compound & space group & case & theory & result \\
\hline
TiO (titanium monoxide) & Pm$\bar{3}$m & - & r²SCAN+rVV10 & density of states within about 0.2 eV of the Fermi energy 0.819 states/eV per atom; isotropic shear modulus μ (Hill approximation) 33.74 GPa; modulus of elasticity (Hill average) 96.44 GPa; second-order elastic constant C$_{11}$ 274.0 GPa; second-order elastic constant C$_{12}$ 204.2 GPa; second-order elastic constant C$_{44}$ 33.00 GPa \\
CaF2-type Ga$_{2}$Pt & - & -1% (110) biaxial strain & DFT (LDA) & density of states within about 0.2 eV of the Fermi energy 0.371 states/eV per atom; average Fermi velocity 10.69 10⁵ m/s; average in-plane stress (tensile positive) -1.414 GPa \\
costibite cobalt antimony sulfide & - & - & DFT-PBEsol & density of states within about 0.2 eV of the Fermi energy 0.191 states/eV per atom \\
θ-tantalum nitride & - & +4.5% [0001] uniaxial strain & DFT (r2SCAN) & density of states within about 0.2 eV of the Fermi energy 0.027 states/eV per atom; strain-induced change in total energy 51.16 meV per atom; σ (uniaxial, tension positive) 33.01 GPa \\